| formula | symmetry | theory | result |
|---|---|---|---|
| Mg$_{2}$MnSnO$_{6}$ | R3 | r2SCAN+U+rVV10 | unit-cell volume (hexagonal axes, Z = 3) 311.1 Å³ |
| In3GaSe4 | P21/m | PET-OMat-S+D3(BJ) (machine-learned potential) | volume of the unit cell (16 atoms) 451.3 Å³; volume per atom 28.21 Å³ |
| Pt$_{2}$Si$_{2}$Sb | P6$_{3}$/mmc | DFT-r2SCAN | volume of the unit cell (10 atoms) 180.3 Å³; volume per atom 18.03 Å³ |
| Ba$_{4}$PdO$_{6}$ | R$\bar{3}$c | LAK | unit cell volume (hexagonal axes) 1194 Å³; number of formula units Z 6 |
| SrRuHgH$_{6}$ | R3m | WC | unit cell volume (hexagonal axes) 297.3 Å³; number of atoms in the cell 27 |
| CaIr$_{2}$P | I4$_{1}$/amd | DFT-r2SCAN | cell volume V 553.3 Å³; number of atoms in the cell 32 |
| Ni$_{5}$Sb | Cmmm | DFT-PBEsol | volume of the conventional unit cell 140.6 Å³; number of atoms in the cell 12 |
| Ti5Mo3 | P4/mmm | EAM (force field) | conventional cell volume 133.6 Å³; number of formula units Z 1 |
| CsSrAsSe$_{4}$ | P2$_{1}$2$_{1}$2$_{1}$ | r2SCAN+rVV10 | unit-cell volume (Z = 4) 890.4 Å³ |
| CsSbTe$_{2}$ | R3m | DFT-r2SCAN | volume of the unit cell (hexagonal axes, Z = 3) 479.2 Å³ |
| Ca$_{2}$SrHf$_{2}$O$_{7}$ | I4/mmm | DFT-PBEsol | volume of the conventional unit cell 334.3 Å³; number of formula units Z 2; volume per atom 13.93 Å³ |
| WVN | P2/m | DFT-r2SCAN | cell volume V (6 atoms) 66.91 Å³ |